{"compound": "cubic Au3 Cd1", "space_group": "Fm-3m, #225", "method": "GGA-PBEsol", "volume of the unit cell (16 atoms) [Å³]": 282.1}
{"compound": "orthorhombic Mo1 N1 P1", "space_group": "Cmc2_1, #36", "method": "r²SCAN", "cell volume [Å³]": 137.5, "number of atoms in the cell": 12}
{"compound": "Cs2AlF6", "space_group": "Fm-3m", "method": "r²SCAN", "cell volume (36 atoms) [Å³]": 720.7}
{"compound": "tetragonal Mg5 Pr1 Y2", "space_group": "I4/mmm, #139", "method": "GGA-PBEsol", "cell volume [Å³]": 411.0, "number of formula units Z": 2}
{"compound": "Mg3B5C", "space_group": "Cmmm", "method": "r²SCAN", "unit-cell volume [Å³]": 328.0, "number of formula units Z": 4}
{"compound": "hexagonal S3 Te1 Ti4", "space_group": "P-6m2, #187", "method": "PBE+U", "cell volume V (8 atoms) [Å³]": 135.8}
{"compound": "triclinic Co1 F9 V1", "space_group": "P1, #1", "method": "r²SCAN+U", "conventional cell volume [Å³]": 138.8, "number of formula units Z": 1, "volume per atom [Å³]": 12.62}
{"compound": "orthorhombic Cl6 Cr1 Li1 V1", "space_group": "Pnn2, #34", "method": "GGA-PBE", "unit cell volume [Å³]": 382.0, "number of atoms in the cell": 18}
{"compound": "ZrNi2Sb", "space_group": "Fm-3m", "method": "SevenNet-0 (machine-learned potential)", "conventional cell volume [Å³]": 252.1, "number of atoms in the cell": 16, "volume per atom [Å³]": 15.76}
{"compound": "monoclinic Ge1 La4 O18 Si1 Ti4", "space_group": "Cm, #8", "method": "HISS", "unit cell volume [Å³]": 697.2, "number of formula units Z": 2}
{"compound": "Zr3Sn", "space_group": "Pm-3m", "method": "GGA-PBEsol", "unit-cell volume [Å³]": 86.09, "number of atoms in the cell": 4}
{"compound": "Rb2ScSi4O10F", "space_group": "P21/m", "method": "r²SCAN", "volume of the conventional unit cell [Å³]": 1058, "number of atoms in the cell": 72}
{"compound": "orthorhombic Ga1 Ti5", "space_group": "Cmmm, #65", "method": "MACE-MPA-0 (machine-learned potential)", "unit cell volume (Z = 2) [Å³]": 200.3}
{"compound": "monoclinic Co8 Pt1 Rh2", "space_group": "C2/m, #12", "method": "r²SCAN", "unit-cell volume [Å³]": 264.7, "number of formula units Z": 2, "volume per atom [Å³]": 12.03}
{"compound": "monoclinic C1 Ge2 Si8 Sn1", "space_group": "Cm, #8", "method": "GGA-PBE", "unit cell volume [Å³]": 480.4, "number of formula units Z": 2}
{"compound": "trigonal Ga2 In1 N3", "space_group": "P-3m1, #164", "method": "r²SCAN", "cell volume V (Z = 1) [Å³]": 62.66}